Calculated properties

formula & space group & functional & result \\
\hline
LaHgHfAs3 & P21/m & r2SCAN meta-GGA & cell volume 282.3 Å³; number of formula units Z 2 \\
WRu2In & P4/mmm & WC & unit cell volume (Z = 1) 63.04 Å³ \\
Sn2SSe & Pmn21 & DFT (PBE) & conventional cell volume 216.0 Å³; number of formula units Z 2; volume per atom 27.00 Å³ \\
ScHfIr2 & #123 & DFT-LDA & conventional cell volume (Z = 1) 65.03 Å³; volume per atom 16.26 Å³ \\
ScSbO3 & #12 & HSE06 hybrid DFT & cell volume V 282.9 Å³; number of atoms in the cell 20 \\
Sn8GePb7 & #81 & PET-MAD-S 1.6 (machine-learned potential) & cell volume 597.1 Å³; number of formula units Z 1 \\
indium(III) telluride & #36 & BEEF-vdW & cell volume V (Z = 4) 742.2 Å³ \\
Ga3As2Sb & #119 & DFT (PBE) & unit cell volume (12 atoms) 311.1 Å³ \\
AuSnS2 & #166 & r2SCAN+rVV10 & conventional cell volume (hexagonal axes, Z = 3) 304.4 Å³; volume per atom 25.37 Å³ \\
Y3Fe2Ge7 & C2/m & r2SCAN meta-GGA & cell volume V (48 atoms) 895.2 Å³; volume per atom 18.65 Å³ \\
delafossite CuInO2 & R-3m & DFT (PBEsol) & unit cell volume (hexagonal axes, 12 atoms) 163.6 Å³ \\
BYNO & #87 & r2SCAN meta-GGA & unit cell volume 301.8 Å³; number of atoms in the cell 20; volume per atom 15.09 Å³ \\
V2CoNiSi8 & #12 & DFT (PBE) & unit cell volume 338.5 Å³; number of atoms in the cell 24; volume per atom 14.10 Å³ \\
GeTi3O8 & #5 & DFT (PBE) & unit cell volume 573.3 Å³; number of formula units Z 2 \\
KScSi2O5(OH)2 & #4 & r2SCAN+rVV10 & cell volume V (Z = 2) 315.1 Å³ \\
Y2Cu2In & #12 & DFT (PBEsol) & cell volume V (10 atoms) 205.7 Å³ \\
Hf6AlGaN & #156 & r2SCAN meta-GGA & cell volume V (9 atoms) 164.9 Å³ \\
aluminum phosphate & #70 & r2SCAN meta-GGA & unit cell volume (Z = 16) 2002 Å³ \\
RbPuGeS4 & #2 & r2SCAN+rVV10 & volume of the unit cell (Z = 2) 370.9 Å³; volume per atom 26.49 Å³ \\
WMo5 & #65 & EAM (force field) & volume of the conventional unit cell (Z = 2) 188.6 Å³ \\
Zn12W11O44(SO4) & #5 & r2SCANh & unit cell volume 1572 Å³; number of formula units Z 2 \\
Sr4CdO5 & #87 & r2SCANh & unit-cell volume (Z = 2) 323.4 Å³; volume per atom 16.17 Å³ \\
Na2LaSbTe4 & #10 & PET-OMat-S (machine-learned potential) & unit cell volume (Z = 1) 271.1 Å³ \\
ordered Cd0.2Mg0.8S & #156 & PET-OMat-S (machine-learned potential) & unit cell volume (20 atoms) 473.8 Å³ \\
Lu4ErV2B7 & Cmmm & DFT (PBE) & unit cell volume (Z = 2) 432.0 Å³ \\
Ni2ZrSnO6 & R3 & r2SCAN+U & unit cell volume (hexagonal axes, 30 atoms) 336.3 Å³; volume per atom 11.21 Å³ \\
VMo15 & #65 & r2SCAN meta-GGA & volume of the conventional unit cell (32 atoms) 495.4 Å³; volume per atom 15.48 Å³ \\
Gd3Cu4Ge4 & #71 & r2SCAN meta-GGA & unit-cell volume (Z = 2) 392.3 Å³; volume per atom 17.83 Å³ \\
SiSeS & #10 & DFT-LDA & volume of the unit cell (Z = 2) 115.0 Å³; volume per atom 19.17 Å³ \\
NaVOCl4 & C2 & r2SCAN+D3(BJ) & unit-cell volume (Z = 2) 292.7 Å³ \\
TiNbMo2S8 & #187 & r2SCAN+D3(BJ) & unit-cell volume 222.2 Å³; number of atoms in the cell 12 \\
CuFeO3 & #148 & r2SCAN+U & conventional cell volume (hexagonal axes, 30 atoms) 292.8 Å³ \\